DFT results

Q: What does r2SCAN+U give for HKMnO₁₀P₃ (P1̄, triclinic)?
A: The net magnetization is 0.25 μB/atom.

Q: What does r2SCAN meta-GGA give for Al₃Co₈Cr₄Ge (R3̄m, rhombohedral)?
A: The net magnetization is 0.81 μB/atom.